Calculations on zincblende magnesium telluride with r²SCAN yield a density-of-states mass of the electrons of 0.20 mₑ, a density-of-states mass of the holes of 3.52 mₑ, an electrons' least distance to the next band, among the states near their edge of 2.76 eV, an electron mass in the lightest direction of 0.20 mₑ, an electron mass in the heaviest direction of 0.20 mₑ and a distance from the electrons' edge to the other spin's of 0.00 eV. With r²SCAN, we obtain for monoclinic RbAlS<sub>3</sub> (Cc, #9) a density-of-states mass of the electrons of 3.32 mₑ, a density-of-states mass of the holes of 2.10 mₑ, an electrons' least distance to the next band, among the states near their edge of 0.04 eV, an electron mass in the lightest direction of 1.62 mₑ, an electron mass in the heaviest direction of 3.02 mₑ and a distance from the electrons' edge to the other spin's of 0.00 eV.